{"formula": "InGa2As3", "sg": "Cc", "case": "H interstitial (H(i))", "xc": "DFT (r2SCAN)", "remark": "may include the filling of a band", "binding energy of one added H atom [eV]": -1.88}
{"formula": "Mg2WMoN4", "sg": "Pmmn", "case": "H interstitial (H(i))", "xc": "DFT (r2SCAN)", "binding energy of one added H atom [eV]": -2.79, "volume that one added H atom takes up [Å³]": 4.1, "change of the cell's net moment with one H atom added [μB]": 1}
{"formula": "chalcopyrite AgAlTe2", "case": "H interstitial (H(i))", "xc": "r2SCAN+rVV10", "remark": "in a cell of 8 atoms", "binding energy of one added H atom [eV]": -1.34, "volume that one added H atom takes up [Å³]": -4.7}